First-principles data

Within r²SCAN, LaBa3B24 [No. 123] is found to have a PDOS(EF) of barium 5d orbitals per eV per atom of Ba of 0.10, a PDOS(EF) of lanthanum 5d orbitals per eV per atom of La of 0.30, a PDOS(EF) of lanthanum 4f orbitals per eV per atom of La of 0.082 and a PDOS(EF) of boron 2p orbitals per eV per atom of B of 0.029.
Within HSE, Ga2Si2O7 [No. 15] is found to have a computed minimum direct energy gap of 6.06 eV and a computed band gap including spin-orbit coupling of 6.06 eV.
Within r2SCAN+rVV10, ordered GeSe0.75S0.25 [No. 2] (temperature: 600 K) is found to have a κL of 1.9 W/mK, a κ_lat without phonon-isotope scattering of 2.0 W/mK, a phonon thermal conductivity for a grain size of 100 nm of 1.6 W/mK, a thermal diffusivity α (lattice only) of 1.1 mm²/s, an isochoric heat capacity per unit volume of 1.78 MJ/(m³ K) and a specific-heat-weighted anharmonic phonon linewidth in percent of frequency of 2.4.
The (001) face of Zn3PtLa [No. 63] (outermost layer half a layer of Zn, subsurface LaPtZn) was studied in r²SCAN, where its E_vac − EF equals 4.0 eV.
Within r²SCAN, Ba2Sr2CaB3O9Cl [No. 20] is found to have a volume per atom of 15 A^3/atom.
InAc2CaN [No. 123] was studied in r2SCAN+rVV10, where its density of states at the Fermi level with spin-orbit coupling equals 0.18 per eV per atom.
C14H9Cl2N3O3S [No. 2] was studied in r2SCAN+rVV10, where its DOS effective mass md* of the conduction band equals 10 mₑ, its conduction-band effective DOS at room temperature equals 8.4e+20 cm⁻³, its gap to the next-higher conduction band equals 0.00 eV, its effective hole mass equals 46 mₑ, its hole DOS mass mdh equals 14 mₑ and its effective density of states in the valence band at room temperature equals 1.3e+21 cm⁻³.
Within r2SCAN+rVV10, C13H9BrN4 [No. 9] is found to have an electron effective mass at 5° from [101] of 2.4 mₑ, an effective electron mass in the b direction of 10 mₑ and an electron effective mass along [10−1] of 19 mₑ.
Within r²SCAN, Sr5TaN5 [Pbcm] is found to have a rigidity modulus of 37.8 GPa, an elastic modulus (E) of 98.0 GPa, a Poisson's ratio ν of 0.30, a crystal density of 5.44 g/cm3, a bulk modulus of 79.7 GPa and a universal anisotropy index A^U of 0.34.
Within r2SCAN+U, MoO5S [No. 2] (temperature: 300 K) is found to have a median vg (heat carriers, highest-κ direction) of 4.2 km s⁻¹.
Within r²SCAN, CuHo3GeS7 [No. 173] (temperature: 600 K) is found to have a median MFP of heat-carrying phonons of 17 nm, a median group velocity of heat-carrying phonons of 2.3 km s⁻¹ and a median lifetime of heat-carrying phonons of 6.6 ps.
Ni3Pt4Cr [No. 139] was studied in r²SCAN, where its total magnetic moment per atom equals 0.8 μB per atom.
Cs2S2O6 [No. 186] was studied in r²SCAN, where its hull distance equals 18 meV/atom, its cohesive energy equals 4.22 eV atom⁻¹ and its crystal density equals 3.47 g/cm3. In experiments on Cs2S2O6 (hexagonal K1_2, P6322), the density is 3.49 g/cm³.
A neutral vacant titanium site in IrFeTi2 [No. 123] (32 atoms per supercell, pure elements as reference) was studied in GGA-PBEsol, where its defect formation energy equals 2.6 eV.
Within r2SCAN with HSE06 band edges, O vacancy in Ba2BiTaO6 [C2/m] (site 8j at 0.03 0.27 0.31, in the growth that favours it most) (remark: further charges may be stable; The perfect crystal gains by a distortion that a defect or a carrier set off in another calculation, so it is probably unstable at 0 K, and these numbers are for the undistorted form) is found to have an E_form (EF at midgap) of 1.67 eV.
Within r²SCAN, Ti6MoNi5 [Immm] is found to have a maximum ρλ over the transport axes of 16.5 ×10⁻¹⁶ Ω m².